DFT results

ruthenium zinc germanide (Ru2ZnGe) in Fm-3m / r²SCAN / formation energy from the elements -0.15 eV per atom
strontium tantalum oxide (SrTa2O6) in C2/m / LDA / formation energy from the elements -3.33 eV per atom